DFT results

Crystal, Space group, Case, Functional, Remark, Result
SnZn3Y2, "Pmm2, No. 25", -, DFT-r2SCAN, -, λ at the reflectance dip 460 nm; reflectivity at the dip 42 %
NiHf, "Cmcm, No. 63", using the HfPd cell parameters, DFT-HSE06, -, N(E) within ~0.2 eV of E_F 0.505 states/eV per atom; mean carrier speed at the Fermi energy 3.784 10⁵ m/s
RhRu2ScB2, "Cmmm, No. 65", -, DFT-PBEsol, -, V/N 12.4 Å³ per atom
CrAsO4, I41md, -, r2SCAN+U, -, energy separation to the next valence band of the same spin 0.13 eV
Sr2Zr2Sb2OF2, I4/mmm, -, DFT-r2SCAN, -, V/N 21.6 Å³ per atom
RhIn on diamond(110), -, -, DFT-r2SCAN, -, γ_int 4.36 J m⁻²
Ti4TaC5, I4/m, "(110) surface, ending in TiC over TiC and TaC", DFT-r2SCAN, -, direction-averaged surface stress (tensile positive) 0.2 N/m
InCuAu, "I4mm, No. 107", -, DFT-r2SCAN, -, cell length a 3.464 angstrom; unit-cell edge length c 8.538 angstrom
Al3NiAg2, "P4/mmm, No. 123", using the Rh2NiAl3 cell parameters, r2SCAN+rVV10, -, N(E) within ~0.2 eV of E_F 0.166 states/eV per atom
CuHf2Ge4, "Cmcm, No. 63", -, DFT-r2SCAN, -, average Bader charge of Hf 1.54 e; average Bader charge of Cu -0.16 e; average Bader charge of Ge -0.73 e
non-crystalline Se0.61Te0.23Si0.11Ge0.05, -, -, r2SCAN+rVV10, a learned potential made the glass, mass density (ρ) 4.347 g/cm^3; elastic modulus (E) 13.927 GPa; average coordination number Z 2.360; average bond length d_avg 2.430 angstrom; E_form -0.114 eV/atom
Ti2Co2Ir2ZnIn, P-4m2, -, DFT-r2SCAN, -, minimum cobalt–zinc bond distance d_min 2.60 angstrom; minimum titanium–cobalt bond distance d_min 2.60 angstrom; minimum titanium–iridium bond distance d_min 2.61 angstrom; minimum iridium–indium bond distance d_min 2.68 angstrom
Ba2SrMn2O8, R-3m, -0.75% biaxial strain in the (0001) plane, DFT-HSE06, -, net magnetization 0.31 μ_B/atom
Sc3YSe3S3, R3, -, DFT-PBEsol, -, electron effective mass m* 1.10 mₑ
ReMo4WC6, "P-62m, No. 189", -, DFT-r2SCAN, -, computed band gap E_g 0.00 eV
Li6O5PCl, "F-43m, No. 216", conduction electrons, HSE06 + spin-orbit coupling, -, "S (900 K, doping 1e+18 cm⁻³) -566 uV/K; S (900 K, doping 1e+19 cm⁻³) -369 uV/K; S (900 K, doping 1e+20 cm⁻³) -182 uV/K"
Al6ZnCuLa2, "P4mm, No. 99", -, DFT-r2SCAN, -, width of the hyperbolic frequency range 0.00 eV; average interband dielectric loss factor ε″ over the 800–2500 nm band 45
PbC10N2H8Br2, "C2/m, No. 12", -, r2SCAN + spin-orbit coupling, -, hole-band spin splitting 0.00 meV; valence-band linear Rashba/Dresselhaus spin-splitting coefficient 0.00 eV Å; conduction-electron spin splitting 0.00 meV; conduction-band spin-splitting coefficient α 0.00 eV Å
Y4Lu4C3N, C2/m, -, DFT-r2SCAN, -, V/N 21.2 Å³ per atom
Zn2Pt2Ni5, "P-1, No. 2", -, DFT-r2SCAN, -, plasma energy 4.53 eV; rms Fermi velocity ⟨v_F²⟩^(1/2) 3.53 ×10⁵ m/s; λ × ρ_0 11.6 ×10⁻¹⁶ Ω m²; minimum unscreened plasma frequency 4.14 eV; largest principal plasma frequency 5.01 eV; figure of merit ρλ along the optimal transport axis 10.0 ×10⁻¹⁶ Ω m²
NbMnCo, Imma, -, DFT-r2SCAN, -, worst-axis ρ_0λ 11.8 ×10⁻¹⁶ Ω m²
KPrF4, Pnma, -, DFT-r2SCAN, -, average Bader charge of K 0.89 e; average Bader charge of Pr 2.42 e; average Bader charge of F -0.83 e
Ba3Ir4Sn4, I-43m, -, DFT-r2SCAN, -, plasma energy 2.46 eV; rms Fermi velocity ⟨v_F²⟩^(1/2) 3.07 ×10⁵ m/s; λ × ρ_0 26.8 ×10⁻¹⁶ Ω m²
SrBa2I6, "P-62m, No. 189", uniaxial strain ε = -0.8% along [11-20], DFT-HSE06, -, cell length a 9.171 angstrom; unit-cell edge length c 5.057 angstrom; calculated density 5.095 g/cm^3; mean nearest-neighbour distance 3.526 angstrom; min. Ba–1NN distance 3.481 angstrom; distance from barium to the furthest atom in its first coordination sphere 3.767 angstrom
NaAg2AlF6, R-3, -, DFT-HSE06, -, computed band gap E_g 4.46 eV
BiLaSrBaO6, "Pc, No. 7", at 300 kelvin, DFT-r2SCAN, -, frequency at which the normalised accumulated lattice thermal conductivity reaches 50% 38 cm-1; frequency at which the normalised accumulated lattice thermal conductivity reaches 90% 160 cm-1
alpha-quartz SiO2, P3221, Mg on Si's site, DFT-HSE06, the host may rearrange around Mg_Si(0), (0/-) thermodynamic transition level above the valence band edge 2.14 eV; (0/-) thermodynamic transition level below the conduction band edge 5.65 eV
RhLiNaCl6, "P-31c, No. 163", -, DFT-HSE06, -, computed band gap E_g 0.84 eV
CuTiF6, P-1, -, DFT-r2SCAN, -, distance to the convex hull 0.0 meV per atom; E_coh per atom 4.71 eV/atom; calculated density 3.70 g/cm^3
fluorite CaF2(111) covered by hexagonal NbSe2(0001), -, -, r2SCAN+rVV10, this method failed a lab check: work of separation, work per unit area to separate the interface into two free surfaces 0.26 J m⁻²
AlZn2Pd4Ca, "R-3m, No. 166", -, DFT-r2SCAN, -, worst-axis ρ_0λ 17.8 ×10⁻¹⁶ Ω m²
AlGa3La2, "Fmmm, No. 69", -, DFT-r2SCAN, -, ε_1 at 633 nm 3.8; ε_2 at 633 nm 15